crystal	space group	method	result
NbRh	Pm3̄m	r²SCAN	unit cell volume (2 atoms) 32.05 Å³
Hf5Pt4Au	P4/mmm	r²SCAN+rVV10	unit cell volume (10 atoms) 182.3 Å³
NaBi₂FeO₆	P2₁	r²SCAN+U	unit cell volume 253.8 Å³; number of formula units Z 2; volume per atom 12.69 Å³
InAu₃S₂	Pmma	GGA-PBEsol	unit cell volume (12 atoms) 317.8 Å³